First-principles data

Compound	Space group	System	Functional	Remark	Result
Sr4RhTaO8	Cmmm	Ta vacancy	r2SCAN with HSE06 band edges	further charges may be stable	relaxation energy E_rel (electron capture, initial charge -3) 0.28 eV; PL FWHM (300 K, electron capture, initial charge -3) 0.28 eV
Mn5H2F8	C2/m	-	r2SCAN+U	-	ρ_calc 3.61 g/cm3; decomposition energy (negative if stable) 32 meV per atom
HoCo2Ge2	I4/mmm	-	r2SCAN	-	density of electronic states at εF 0.48 per eV per atom
InGeS3	C2/m	sheet, 2L	r2SCAN+D3(BJ)	-	cleaving energy 0.30 J m-2
PtAgZn2	P4/mmm	-	r2SCAN	-	resistivity–mean free path product along the worst axis 13.8 ×10⁻¹⁶ Ω m²
CdPb3S4	R3m	pressurized to 0.5 GPa	HSE12	-	calculated band gap Eg 1.69 eV
NaMoAs2	P-6m2	-	r2SCAN+rVV10	-	magnetization M 0.00 Bohr magnetons per atom
orthorhombic SiS2	Ibam	-	HSE06+D3	-	calculated band gap Eg 3.75 eV
W2Mo	Cmcm	+0.8% biaxial strain parallel to (001)	r2SCAN	-	average DOS within approximately ±0.2 eV of the Fermi level 0.450 states/eV per atom; E_strained − E_unstrained 3.333 meV per atom; mean in-plane stress σ∥ (positive = tensile) 3.993 GPa
V4MnFe3	P4/mmm	(103) surface	r2SCAN	-	specific surface energy 2.69 J m-2
Hf3NbRh12	Im-3m	pressurized to 8 GPa	PBEsol	-	mean atomic volume 14.2 Å³ per atom
NiAs-type PtSn	-	-	HSE06	without LO-TO splitting	maximum zone-center phonon frequency (no LO-TO splitting) 194 cm^-1
Zr3ON	R-3	(10-14)-oriented surface	r2SCAN	-	E_vac − EF 2.86 eV
ZnBeSe2	Pmn2_1	-	HSE06	-	calculated band gap Eg 3.37 eV
MgNiFe4O8	C2/m	-	r2SCAN+U	-	G 79.3 GPa; elastic modulus 209 GPa; lateral contraction ratio ν 0.32; ρ_calc 4.93 g/cm3; bulk modulus of elasticity 191 GPa; universal anisotropy index A^U 0.24
CrHfN2	I41/amd	-	r2SCAN + SOC	-	orbital moment μL of Cr for spins parallel to the a axis -0.022 Bohr magnetons
GeSi5C6	C222	-	r2SCAN	-	G_Hill 196.2 GPa; E_VRH 454.2 GPa; Poisson's ratio (Voigt–Reuss–Hill average) 0.157; empirically estimated Vickers hardness 29.63 GPa; aggregate compressional wave velocity VP 11.38 km/s
HfGeS3	Pnma	-	HSE06	-	calculated direct band gap 1.71 eV; calculated fundamental gap including spin–orbit effects 1.69 eV; calculated minimum direct band gap with spin-orbit coupling 1.71 eV
Ca2GaBi4	I4/mmm	-	r2SCAN+rVV10	-	single-crystal elastic constant C11 90.2 GPa; single-crystal elastic constant C12 22.4 GPa; single-crystal elastic constant C13 27.8 GPa; single-crystal elastic constant C33 63.9 GPa; single-crystal elastic constant C44 17.9 GPa; single-crystal elastic constant C66 11.5 GPa
RbLi2Bi	Pmmn	-	WC	doubtful: the gap is so narrow that the bands may be inverted	me* 0.08 m₀
Sc2S3	Fddd	-	r2SCAN	-	magnetization M 0.00 Bohr magnetons per atom
Na2YInO4	P2/m	at the lattice parameters of Na2YBiO4	r2SCAN	-	lowest zone-center optical phonon frequency (negative if imaginary) 94.83 cm^-1; ⟨ε∞⟩ 3.602; orientationally averaged refractive index in the long-wavelength limit 1.898
LaAu2InO4	P2_12_12_1	-	r2SCAN	-	magnetization M 0.00 Bohr magnetons per atom
K2PdCl4F2	I4/mmm	-	r2SCAN	-	in-plane (ab) hole effective mass 0.94 m₀